Computed values

| Crystal | Space group | Theory | Remark | Result |
|---|---|---|---|---|
| La2IrCu | P21/m | DFT (r2SCAN) | - | elastic constant (C46) 4.8 GPa |
| Au1 Zn4 Zr5 | P4/mmm | DFT (r2SCAN) | - | elastic constant (C11) 148 GPa; elastic constant (C12) 98.9 GPa; elastic constant (C13) 108 GPa; elastic constant (C33) 148 GPa; elastic constant (C44) 67.7 GPa; elastic constant (C66) 62.1 GPa |
| Cl7 Fe1 Te1 | P1 | r2SCAN+U+rVV10 | - | elastic constant (C24) 0.0 GPa; elastic constant (C25) -0.7 GPa; elastic constant (C26) -0.8 GPa; elastic constant (C34) 0.6 GPa; elastic constant (C35) 0.1 GPa; elastic constant (C36) 0.0 GPa |
| Al2 Pd5 Ti1 | I4/mmm | DFT (r2SCAN) | - | elastic constant (C11) 237 GPa; elastic constant (C12) 138 GPa; elastic constant (C13) 168 GPa; elastic constant (C33) 219 GPa; elastic constant (C44) 107 GPa; elastic constant (C66) 97.9 GPa |
| Ca2WO5 | C2 | DFT (r2SCAN) | - | elastic constant (C46) -1.2 GPa |
| Ba1 Sn2 Y1 | P4/mmm | DFT (r2SCAN) | elastically unstable | elastic constant (C11) 47.1 GPa; elastic constant (C12) 63.1 GPa; elastic constant (C13) 18.3 GPa; elastic constant (C33) 87.6 GPa; elastic constant (C44) 19.9 GPa; elastic constant (C66) 14.9 GPa |
| La4 S1 Se1 Te2 | P2/m | r2SCAN+rVV10 | - | elastic constant (C46) 27.2 GPa |
| Co2 Fe1 | C2/m | DFT (r2SCAN) | - | elastic constant (C11) 320 GPa; elastic constant (C12) 150 GPa; elastic constant (C13) 123 GPa; elastic constant (C22) 302 GPa; elastic constant (C23) 152 GPa; elastic constant (C33) 329 GPa |
| As1 S4 Sc4 | I4/m | DFT (r2SCAN) | - | elastic constant (C11) 161 GPa; elastic constant (C12) 26.9 GPa; elastic constant (C13) 36.9 GPa; elastic constant (C33) 193 GPa; elastic constant (C44) 44.8 GPa; elastic constant (C66) 49.6 GPa |
| La3SbO7 | Cmcm | DFT (r2SCAN) | - | elastic constant (C11) 258 GPa; elastic constant (C12) 96.3 GPa; elastic constant (C13) 117 GPa; elastic constant (C22) 177 GPa; elastic constant (C23) 52.6 GPa; elastic constant (C33) 238 GPa |
| Au1 Sn3 Y5 | P6_3/mcm | DFT (r2SCAN) | - | elastic constant (C11) 145 GPa; elastic constant (C12) 49.6 GPa; elastic constant (C13) 37.9 GPa; elastic constant (C33) 91.5 GPa; elastic constant (C44) 39.3 GPa |
| Ag2 Ba1 Ga2 | P4/nmm | DFT (r2SCAN) | - | elastic constant (C11) 90.3 GPa; elastic constant (C12) 24.2 GPa; elastic constant (C13) 50.0 GPa; elastic constant (C33) 62.4 GPa; elastic constant (C44) 17.6 GPa; elastic constant (C66) 3.5 GPa |